First-principles data

## ScInGaAlAs₄ (space group Pm)
GGA-PBEsol results
conventional cell volume: 202.9 Å³
number of atoms in the cell: 8

## Pb₇Ge₉ (space group P3m1)
GGA-PBEsol results
volume of the unit cell: 483.9 Å³
number of formula units Z: 1

## CeTh₇O₁₆ (space group Fm3̄m)
r²SCAN results
unit cell volume (Z = 4): 1392 Å³

## BaSiAs3 (space group P1)
r²SCAN+rVV10 results
unit cell volume (Z = 2): 274.5 Å³
volume per atom: 27.45 Å³

## CaCuAs (space group I4₁md)
MACE-MPA-0 (machine-learned potential) results
cell volume V (12 atoms): 247.0 Å³

## URh₂Ge₂ (space group I4/mmm)
GGA-PBEsol results
volume of the unit cell (Z = 2): 168.5 Å³

## wurtzite manganese selenide
r²SCAN results
remark: not the ground state
conventional cell volume: 104.0 Å³
number of formula units Z: 2

## Cs5Bi3Br10F4 (space group Fm-3m)
HSEsol results
unit cell volume (Z = 12): 9602 Å³
volume per atom: 36.37 Å³

## Zn₂SiO₄ (zinc silicate) (space group I4/mmm)
rigid-ion Morse (force field) results
unit cell volume (14 atoms): 133.1 Å³

## Ni₆(P₃O₁₀)(P₂O₇)₂ (space group P2₁/m)
r²SCAN+U results
volume of the conventional unit cell: 828.1 Å³
number of formula units Z: 2
volume per atom: 11.19 Å³

## Ag₃TlZrS₄ (space group P4̄3m)
BEEF-vdW results
unit cell volume: 261.2 Å³
number of formula units Z: 1
volume per atom: 29.03 Å³

## Cd5P2I4 (space group C222)
r²SCAN+rVV10 results
cell volume V (22 atoms): 738.5 Å³

## Hf₃Ru₄Ge₄ (space group Immm)
vdW-DF3-opt1 results
cell volume V (22 atoms): 353.8 Å³

## BiLaO₃ (space group Pmm2)
PBE+D3(BJ) results
cell volume V (5 atoms): 91.06 Å³
volume per atom: 18.21 Å³

## HfTiCu₄In₂ (space group P4/mmm)
PET-OMat-S (machine-learned potential) results
unit cell volume: 126.6 Å³
number of formula units Z: 1

## CdPb₃TeSSe₂ (space group Amm2)
SevenNet-0 (machine-learned potential) results
unit cell volume (Z = 2): 480.8 Å³

## Cu₂GeS₂Se (space group Imm2)
r²SCAN+D3(BJ)-ATM results
unit cell volume: 229.0 Å³
number of formula units Z: 2

## Ba2PtS3 (space group Immm)
r²SCAN+rVV10 results
unit cell volume (12 atoms): 319.9 Å³

## La₂GdNi₆ (space group I4₁/amd)
r²SCAN results
cell volume (36 atoms): 572.8 Å³

## Cs₃IBr₂ (space group P6̄m2)
LDA results
cell volume: 273.4 Å³
number of atoms in the cell: 6
volume per atom: 45.57 Å³

## SrRuO₃ (SRO) (space group Imma)
PET-OMat-S (machine-learned potential) results
cell volume V: 248.7 Å³
number of formula units Z: 4

## SnGeCO (space group R3m)
GGA-PBE results
conventional cell volume (hexagonal axes): 185.2 Å³
number of formula units Z: 3

## Si₇C (space group P3m1)
GGA-PBE results
unit cell volume: 143.1 Å³
number of formula units Z: 1

## La₂NiZnC (space group P4/mmm)
r²SCAN+rVV10 results
volume of the conventional unit cell: 104.4 Å³
number of atoms in the cell: 5
volume per atom: 20.89 Å³

## La₂CdSiO₆ (space group P4/mmm)
MACE-MPA-0 (machine-learned potential) results
volume of the unit cell: 128.4 Å³
number of formula units Z: 1

## Hf₃SnO₈ (space group Amm2)
PET-OMat-S (machine-learned potential) results
cell volume V (24 atoms): 275.3 Å³

## Zn₃SeTe₂ (space group P3̄m1)
GGA-PBEsol results
unit cell volume (6 atoms): 127.2 Å³

## MoPtNi₂ (space group I4̄m2)
r²SCAN results
unit cell volume (8 atoms): 102.6 Å³

## PdAsP (space group Cc)
r²SCAN results
conventional cell volume (12 atoms): 220.9 Å³

## HfAu₂Zn (space group Fm3̄m)
MS0 results
cell volume (Z = 4): 272.0 Å³

## HfSeI₂ (space group Pnma)
r²SCAN+rVV10 results
cell volume V: 553.0 Å³
number of formula units Z: 4
volume per atom: 34.56 Å³

## KBS₂ (potassium metathioborate) (space group R3̄c)
r²SCAN+rVV10 results
unit cell volume (hexagonal axes, Z = 18): 1724 Å³